First-principles data

## MgScAuCu (F-43m, No. 216)
vdW-DF results
cell volume V (Z = 4): 290.0 Å³

## Pb3ZnS4 (Pmn21)
PET-MAD-S 1.6 (machine-learned potential) results
cell volume V (Z = 2): 406.6 Å³
volume per atom: 25.41 Å³

## NbRu2 (Immm)
PBE results
cell volume V: 91.68 Å³
number of atoms in the cell: 6
volume per atom: 15.28 Å³

## Ti4Ru3Cu3 (P2/m, No. 10)
r2SCAN results
cell volume V: 138.9 Å³
number of formula units Z: 1

## perovskite KVF3 (Pm-3m)
PBE results
remark: not the ground state
cell volume V: 72.92 Å³
number of atoms in the cell: 5

## TiNb3S5Se3 (P3m1)
rVV10 results
cell volume V (12 atoms): 253.1 Å³

## ferrous dititanate (Cmcm, No. 63)
r2SCAN results
cell volume V (32 atoms): 367.0 Å³
volume per atom: 11.47 Å³

## Nb6AlIn (Pm-3)
SevenNet-0 (machine-learned potential) results
cell volume V: 147.4 Å³
number of atoms in the cell: 8

## Au5GaSb (P4/mmm, No. 123)
PBEsol results
cell volume V (7 atoms): 130.7 Å³

## Sr2MgAl3 (P63/mmc, No. 194)
r2SCAN results
cell volume V: 301.3 Å³
number of atoms in the cell: 12

## LaMnNiP2 (I-4m2, No. 119)
r2SCAN results
cell volume V (10 atoms): 172.1 Å³
volume per atom: 17.21 Å³

## In2TeSe (R3m)
PBE+D3(BJ) results
cell volume V (hexagonal axes): 771.2 Å³
number of atoms in the cell: 24